Simulation summary

| formula | space group | theory | cohesive energy [eV per atom] | experiment |
|---|---|---|---|---|
| YAg2 intermetallic | I4/mmm | r²SCAN+rVV10 | 3.87 | - |
| calcium carbide | I4/mmm | r²SCAN+rVV10 | 6.02 | - |
| 2H-tin disulfide | - | r²SCAN+rVV10 | 3.73 | cohesive energy 3.49 eV per atom (heats of formation) |